Computed values

Within EAM (force field), FeCo9Pt2 in P3m1, no. 156 is found to have a volume of the conventional unit cell (12 atoms) of 140.3 Å³ and a volume per atom of 11.69 Å³.
Within r2SCAN meta-GGA, Ca4CdSn2 in R-3m is found to have a volume of the conventional unit cell (hexagonal axes) of 660.6 Å³ and a number of atoms in the cell of 21.
ThRu2Sn2 in I4/mmm was studied in r2SCAN meta-GGA, where its volume of the conventional unit cell (10 atoms) equals 215.8 Å³.
KLiNb2O6 in R32 was studied in SevenNet-l3i5 (machine-learned potential), where its volume of the conventional unit cell (hexagonal axes) equals 376.7 Å³ and its number of atoms in the cell equals 30.
GaAl2N2P in P21, no. 4 was studied in PET-OMAD-S (machine-learned potential), where its volume of the conventional unit cell equals 159.6 Å³ and its number of formula units Z equals 2.
Tl2Ge2O7 in C2/m, no. 12 was studied in r2SCAN meta-GGA, where its volume of the conventional unit cell (22 atoms) equals 304.3 Å³.
Li6NBr2Cl in I4/m, no. 87 was studied in r2SCAN meta-GGA, where its volume of the conventional unit cell (20 atoms) equals 332.0 Å³ and its volume per atom equals 16.60 Å³.
Within MACE-MPA-0 (machine-learned potential), K2Cd2STeSe in Cm, no. 8 is found to have a volume of the conventional unit cell of 458.0 Å³ and a number of formula units Z of 2.